According to PBEsol, LiCu2Ga4 in P4/mmm has a line resistivity at 8 nm linewidth and 300 K (square cross-section) of 18.2 uOhm cm.

According to PBEsol, Mo2RuAl4B2 (molybdenum ruthenium aluminum boride) in Pmmn has a line resistivity at 8 nm linewidth and 300 K (square cross-section) of 37.3 uOhm cm.

According to PBEsol, Sc2Ta3Ge4 (scandium tantalum germanide) in Pnma has a line resistivity at 8 nm linewidth and 300 K (square cross-section) of 105.7 uOhm cm.